DFT results

crystal & space group & method & remark & total spin moment per formula unit [μB] \\
\hline
Mg3Y2Mn & P4/mmm & r2SCAN meta-GGA & doubtful: it relaxed to a cell whose proportions differ from the given one's by over 8%; another spin order may be lower & 3.70 \\
Li3CuGeS4 & P-42m & rev-vdW-DF2 & - & 0.00 \\
MgP8Te & P21/m & r2SCAN+rVV10 & - & 0.00 \\
HoTeH & P-6m2 & r2SCAN meta-GGA & not the ground state & 3.91 \\
Sr7Mn4O13 & P21/c & r2SCAN meta-GGA & - & 0.00 \\
Sr3Cu2Au2 & Immm & DFT (PBE) & - & 0.00 \\
YCuTh2O5Se & P4/nmm & r2SCAN meta-GGA & - & 0.00 \\
I-copper tungsten selenide & - & r2SCAN+rVV10 & - & 0.00 \\
La2BC & C2/m & r2SCAN meta-GGA & the magnetic order is undecided & 0.18 \\
Ba2VO4 & I4/mmm & r2SCAN meta-GGA & other calculations of this phase find no net moment & 1.00 \\
Ru3O5F & Pmn21 & DFT (PBE) & - & 0.00 \\
TaVCr4Ga2 & I4/mmm & PBEsol+SOC & doubtful; another spin order may be lower & 5.08 \\
Cd5SeS4 & I4/m & r2SCAN meta-GGA & - & 0.00 \\
SrCo2In9 & P6/mmm & r2SCAN meta-GGA & - & 0.00 \\
Lu4Zr3O12 & P-1 & r2SCAN meta-GGA & - & 0.00 \\
Sc4PtGe3 & Pmm2 & r2SCAN meta-GGA & - & 0.00 \\
Nb2FeCo & P2/c & r2SCAN meta-GGA & the magnetic order is undecided & 4.66 \\
Na2Sr4(O2)5 & C2/c & r2SCAN meta-GGA & - & 0.00 \\
KLaCd2Te2S2 & R-3m & r2SCAN+rVV10 & - & 0.00 \\
NbCu7 & Fm-3m & DFT (PBEsol) & doubtful: a missing or small moment may come from starting with too little spin, or none & 0.00 \\
ScSF & C2/m & r2SCAN+D4 & - & 0.00 \\
Fe2Co4AlIn & P4/nmm & DFT (PBEsol) & another spin order may be lower & 10.03 \\
CrMoC2 & R-3m & DFT (PBE) & another spin order may be lower & 1.71 \\
ZnBeSe2 & I-42d & HSE06 hybrid DFT & - & 0.00 \\